compound & space group & theory & remark & result \\
\hline
GaGe2Bi & I-42d & GGA-PBEsol & - & unit-cell volume (16 atoms) 436.5 Å³ \\
BaIrO3 (barium iridate) & Cmcm & r²SCAN & - & cell volume V (Z = 12) 820.8 Å³ \\
NbCoAl & P-62m & SevenNet-l3i5 (machine-learned potential) & doubtful: it relaxed to a cell whose proportions differ from the given one's by over 8% & volume of the conventional unit cell (Z = 3) 129.5 Å³ \\
CeOCl (cerium oxychloride) & Cmme & GGA-PBE & - & conventional cell volume 231.2 Å³; number of formula units Z 4 \\
Ca5Ru9Si4 & R-3m & r²SCAN & - & unit cell volume (hexagonal axes) 918.5 Å³; number of atoms in the cell 54 \\
Cs2MoOCl5 & I4mm & GGA-PBEsol & - & volume of the conventional unit cell (Z = 2) 522.9 Å³; volume per atom 29.05 Å³ \\
CaAl2Si2-type BaCd2As2 & P-3m1 & PET-OMAD-S (machine-learned potential) & - & unit cell volume (5 atoms) 133.8 Å³ \\
chalcopyrite copper aluminum disulfide & - & vdW-DF-cx & - & volume of the unit cell 297.8 Å³; number of atoms in the cell 16 \\
WSnSSe2Te & P3m1 & r2SCAN+rVV10 & - & unit cell volume 283.8 Å³; number of formula units Z 2 \\
Hf2Zr2Se7Te & Pm & r2SCAN+D3(BJ) & - & unit cell volume (12 atoms) 314.3 Å³; volume per atom 26.19 Å³ \\
BiTa2Ge2Sb & P4mm & PET-OMat-S (machine-learned potential) & - & volume of the conventional unit cell (6 atoms) 120.8 Å³ \\
SnPb3Te4 & Pm-3m & r²SCAN & - & volume of the conventional unit cell (Z = 1) 274.0 Å³; volume per atom 34.26 Å³ \\